rVV10 gives C10H24Cu2N4O8 (P-1) (pressure: 0.5 GPa) (remark: not the ground state) a lowest optical phonon at the zone centre (negative if imaginary) of 61.66 cm⁻¹.
HISS predicts that Mn3Sn (Pm-3m) (remark: not the ground state) has a lowest optical phonon at the zone centre (negative if imaginary) of 137.0 cm⁻¹.
DFT-LDA predicts that SrCaNCl (R-3m) has a lowest optical phonon at the zone centre (negative if imaginary) of 59.33 cm⁻¹.
DFT (r2SCAN) gives Ag2ZnTiS2Te2 (Fmm2) a lowest optical phonon at the zone centre (negative if imaginary) of 35.18 cm⁻¹.
DFT (r2SCAN) predicts that Al4NP2As (R3m) (on the lattice of Ga4NP2As) has a lowest optical phonon at the zone centre (negative if imaginary) of 76.14 cm⁻¹.
PET-OMat-S (machine-learned potential) gives GeSi3 (P2/m) (-1.5% biaxial strain in the (010) plane) a lowest optical phonon at the zone centre (negative if imaginary) of 73.82 cm⁻¹.
PET-OMat-S (machine-learned potential) predicts that Ga2GeS (R-3m) has a lowest optical phonon at the zone centre (negative if imaginary) of 87.64 cm⁻¹.
DFT-LDA predicts that Ag2ZnPbTe4 (I-42m) (at 4 GPa) has a lowest optical phonon at the zone centre (negative if imaginary) of 18.12 cm⁻¹.
DFT (r2SCAN) gives TlCdRhI6 (P312) a lowest optical phonon at the zone centre (negative if imaginary) of 16.43 cm⁻¹.
DFT-LDA predicts that Mg4Bi2O (I4/mmm) has a lowest optical phonon at the zone centre (negative if imaginary) of 62.03 cm⁻¹.
DFT (r2SCAN) gives Ti2Ni4AlGa (P4/mmm) a lowest optical phonon at the zone centre (negative if imaginary) of 91.12 cm⁻¹.
DFT (PBEsol) gives TiVGe (I4/mmm) (+0.5% strain applied along the [100] axis) a lowest optical phonon at the zone centre (negative if imaginary) of 131.6 cm⁻¹.